DFT results

AgSb₄Te₇ in P3̄m1 by HSE06+D3 → heat of formation -0.12 eV atom⁻¹
FeTlCs₂F₆ in Fm3̄m by r2SCAN+U → heat of formation -2.73 eV atom⁻¹
InTl₂RbCl₄ in P2/m by r2SCAN+rVV10 → heat of formation -1.38 eV atom⁻¹
PuRbBr₃ in Pnma by r2SCAN+U → heat of formation -1.96 eV atom⁻¹
Np₃NaRb₂O₁₂ in R3̄m by r2SCAN meta-GGA → heat of formation -2.56 eV atom⁻¹
Ag₂GeS₃ in Cc by r2SCAN meta-GGA → heat of formation -0.29 eV atom⁻¹ [experimental value: Ag2GeS3 (Cmc21): formation enthalpy = -0.342 eV/atom (298 K, EMF)]
Al₂CoMn₅Ta₄ in P4̄m2 by r2SCAN meta-GGA → heat of formation -0.19 eV atom⁻¹
Cs2NaGaF6 in R-3m by r2SCAN+rVV10 → heat of formation -3.13 eV atom⁻¹
Rh₂CaTeO₆ in R3 by r2SCAN meta-GGA → heat of formation -1.41 eV atom⁻¹
Ga5Al3Bi8 in R3m by r2SCAN meta-GGA → heat of formation -0.01 eV atom⁻¹
PdNi2Sn in P4/mmm by r2SCAN meta-GGA → heat of formation -0.22 eV atom⁻¹
SrAcPt2 in Amm2 by r2SCAN meta-GGA → heat of formation -1.08 eV atom⁻¹
Co₆FeGe in P6̄m2 by PET-OMat-S (machine-learned potential) → heat of formation -0.02 eV atom⁻¹
PbSiAs2 in I-42d by optB88-vdW (remark: doubtful: it includes the strain energy of another functional's geometry) → heat of formation 0.05 eV atom⁻¹
C12H4N2Te2 in P-1 by rVV10 → heat of formation 0.28 eV atom⁻¹
AlMgZn₂Y₄ in P4/mmm, 1 + 1 superlattice by mBEEF (remark: doubtful: it includes the strain energy of another functional's geometry) → heat of formation -0.35 eV atom⁻¹